We ran PET-MAD-S 1.6 (machine-learned potential) on CsLiAgF6 (P-31c) and found that its unit cell volume (18 atoms) is 321.0 Å³ and its volume per atom is 17.83 Å³.
We ran PET-OMat-S (machine-learned potential) on Br1 Hg2 P1 (R3m, rhombohedral) and found that its unit cell volume (hexagonal axes) is 379.0 Å³ and its number of formula units Z is 3.
We ran r²SCAN on H4 Rb2 Zn1 (I4/mmm, tetragonal) and found that its unit cell volume (Z = 2) is 226.1 Å³ and its volume per atom is 16.15 Å³.
We ran GGA-PBE on Cr1 Mn1 O6 Sb1 (P312, trigonal) and found that its unit cell volume is 93.69 Å³ and its number of formula units Z is 1.